{"compound": "Cs2RbTlCl4", "space_group": "No. 139", "method": "r2SCAN", "ΔH_f [eV atom⁻¹]": -1.96}
{"compound": "Y4PSe3", "space_group": "Cmmm", "method": "r2SCAN", "light transmittance τ_v of a 10 nm layer [%]": 77, "width of the hyperbolic frequency range [eV]": 0.00, "absorptive part ε_2 of the interband dielectric function averaged from 800 to 2500 nm": 16}
{"compound": "K4OSe", "space_group": "No. 14", "method": "HSE06", "theoretical band gap E_g [eV]": 2.42}
{"compound": "ScMnFeGe2", "space_group": "No. 119", "method": "r2SCAN", "volume dependence of the magnetic moment, ∂ln m/∂ln V": 1.50, "bulk modulus B [GPa]": 90.8}
{"compound": "Ti3V3Ge5", "space_group": "C2/m", "method": "r2SCAN", "mean Ti Bader volume [Å^3]": 10.9, "mean V Bader volume [Å^3]": 11.0, "mean Ge Bader volume [Å^3]": 19.3}
{"compound": "Y2H4S", "space_group": "No. 166", "method": "r2SCAN", "theoretical E_g (direct) [eV]": 1.70}
{"compound": "orthorhombic Sn2S3(001)/tetragonal SnO2(110) heterostructure", "method": "r2SCAN+rVV10 with HSE06 band edges", "VBM of Sn2S3 relative to SnO2 [eV]": 2.71, "CBM of Sn2S3 relative to SnO2 [eV]": 1.08}
{"compound": "Ag3In2GaSe6", "space_group": "No. 5", "system": "In_Ag^{0} defect (site 1 of 4), supercell size: 24 atoms, reference: pure elements", "method": "PBEsol", "defect formation enthalpy ΔH_f [eV]": 0.73}
{"compound": "VSe3", "space_group": "P21/m", "method": "r2SCAN+rVV10", "ΔH_f [eV atom⁻¹]": -0.60}
{"compound": "CaZnF4", "space_group": "I41/a", "system": "Al on Zn's site, in the growth that favours it most", "method": "r2SCAN with HSE06 band edges", "ΔH_f (E_F = E_VBM + E_g/2) [eV]": -0.87}
{"compound": "Ba2YSnO6", "space_group": "Fm-3m", "system": "F substituting for O, 1 in 18", "method": "HSE06", "substitution energy E_sub [eV]": -4.36}
{"compound": "CuMnOSe", "space_group": "No. 129", "method": "r2SCAN", "number of electrons in occupied 3d states per Cu atom": 9.2, "barycentre of the filled part of the Cu 3d band referenced to the valence band edge E_v [eV]": -3.06, "number of electrons in occupied 3d states per Mn atom": 5.3, "barycentre of the filled part of the Mn 3d band referenced to the valence band edge E_v [eV]": -4.07, "number of electrons in occupied 2p states per O atom": 5.2, "barycentre of the filled part of the O 2p band referenced to the valence band edge E_v [eV]": -4.55}
{"compound": "V4ZnC2P", "space_group": "No. 187", "method": "r2SCAN", "G-modulus [GPa]": 134, "modulus of elasticity [GPa]": 325, "Poisson's ratio": 0.22, "crystallographic density D_x [g/cm3]": 5.87, "bulk modulus B [GPa]": 190, "universal anisotropy index A^U": 0.06}
{"compound": "Mg5I2O12", "space_group": "No. 1", "method": "r2SCAN shifted to the HSE06 gap", "direct absorption onset at α = 1 μm⁻¹ [eV]": 4.86, "theoretical energy difference ΔE (absorption onset minus band gap) [eV]": 0.37, "direct absorption onset at α = 10 μm⁻¹ [eV]": 5.34, "direct absorption coefficient at 589 nm [per μm]": 0.00, "ideal solar cell efficiency η (thickness L = 0.5 μm, direct absorption) [%]": 0.0}
{"compound": "Rb3CaMn2Cl9", "space_group": "No. 164", "method": "r2SCAN+U+rVV10", "net spin moment [μB/atom]": 0.00}
{"compound": "AgAl", "space_group": "No. 166", "system": "Cd_Al defect (next to 3 Ag and 9 Al), 1/16 substitution", "method": "SevenNet-0 (machine-learned potential)", "substitution energy E_sub [eV]": 0.21}
{"compound": "AgP15", "space_group": "P-1", "system": "at 300 K", "method": "r2SCAN+rVV10", "median mean free path of heat-carrying phonons [nm]": 19, "median v_g of heat-carrying phonons [km s⁻¹]": 2.7, "median relaxation time τ of the heat carriers [ps]": 6.2}
{"compound": "PdPt12Zn3", "space_group": "No. 123", "method": "r2SCAN", "PDOS(E_F) of palladium 4d orbitals per eV per atom of Pd": 0.60, "PDOS(E_F) of platinum 5d orbitals per eV per atom of Pt": 0.86, "PDOS(E_F) of zinc 3d orbitals per eV per atom of Zn": 0.011}
{"compound": "Na3Tl3SrI8", "space_group": "No. 166", "method": "r2SCAN+rVV10", "nearest-neighbour Na–I distance [Å]": 3.21, "nearest-neighbour Sr–I distance [Å]": 3.28, "nearest-neighbour Tl–I distance [Å]": 3.47}
{"compound": "rock salt MgSe", "space_group": "No. 225", "system": "uniaxially strained by -3% along [111]", "method": "DD-r2SCANH", "theoretical smallest direct gap [eV]": 4.205, "lab value": "unstrained MgSe (zincblende, F-43m): band gap = 4.0 eV"}
{"compound": "CuBS2", "space_group": "I-42d", "system": "Cr on Cu's site", "method": "r2SCAN with HSE06 band edges", "number of unpaired spins in charge state +1": 4, "number of unpaired spins in charge state 0": 5}
{"compound": "2H-WSe2", "system": "(Re_W–N_Se) defect complex", "method": "HSE06", "remark": "the donor level of Re_W is probably too deep", "pairing energy (energy released on pairing) for N_Se^{1-} + Re_W^{1+} ⇌ (N_Se–Re_W)^{0} [eV]": 0.33}
{"compound": "Bi6WO12", "space_group": "R-3", "system": "Pb on Bi's site", "method": "r2SCAN+rVV10 with HSE06 band edges", "transition level (1+/1-) above E_v [eV]": 1.01, "transition level (1+/1-) below E_c [eV]": 2.31}
{"compound": "Hf5Te4", "space_group": "No. 87", "method": "PBEsol", "resistivity temperature coefficient α at 300 K [% per K]": 0.35, "resistivity ρ at T = 77 K [μΩ-cm]": 12, "resistivity of a 8 nm nanowire along the most favorable of the three axes at 300 K [μΩ-cm]": 70, "electronic mean free path λ at T = 300 K weighted by contribution to the current [nm]": 4.2, "Drude scattering time τ at 300 K [fs]": 10, "carrier thermal conductivity at 300 K according to the Wiedemann–Franz law [W/(m K)]": 12}
{"compound": "Sc6SiS5", "space_group": "No. 12", "method": "r2SCAN with the coupling to phonons", "r2SCAN electronic specific heat coefficient γ, including any spin-orbit correction [mJ/(mol K²)]": 17.80}
{"compound": "Pt5Cu", "space_group": "No. 65", "method": "r2SCAN", "elastic constant C11 [GPa]": 332, "elastic constant C12 [GPa]": 210, "elastic constant C13 [GPa]": 225, "elastic constant C22 [GPa]": 329, "elastic constant C23 [GPa]": 213, "elastic constant C33 [GPa]": 335}
{"compound": "BaCuSi2P3", "space_group": "No. 11", "system": "600 K", "method": "r2SCAN", "frequency at which the normalised accumulated lattice thermal conductivity reaches 50% [cm^-1]": 45, "frequency at which the normalised accumulated lattice thermal conductivity reaches 90% [cm^-1]": 223}
{"compound": "Li6MoN4", "space_group": "No. 137", "system": "mobile holes (h⁺)", "method": "HSE06 with spin–orbit coupling", "Seebeck coefficient at 300 K and a carrier concentration of 1e+18 cm⁻³ [μV K⁻¹]": 593, "Seebeck coefficient at 300 K and a carrier concentration of 1e+19 cm⁻³ [μV K⁻¹]": 396, "Seebeck coefficient at 300 K and a carrier concentration of 1e+20 cm⁻³ [μV K⁻¹]": 210, "Seebeck coefficient at 300 K and a carrier concentration of 1e+21 cm⁻³ [μV K⁻¹]": 96}
{"compound": "TiV3Te8", "space_group": "No. 166", "method": "r2SCAN+rVV10", "ΔH_f [eV atom⁻¹]": -0.54}
{"compound": "Pd3Pt3GeSb2", "space_group": "No. 189", "method": "LDA", "ΔH_f [eV atom⁻¹]": -0.37}
{"compound": "Ba4PBiO", "space_group": "No. 107", "system": "+2.25% shear deformation between [100] and [001]", "method": "r2SCAN", "lowest zone-centre optic mode frequency (negative when imaginary) [cm^-1]": 31.74}
{"compound": "Cs2NaAcI6", "space_group": "No. 225", "method": "r2SCAN+rVV10", "ΔH_f [eV atom⁻¹]": -1.71}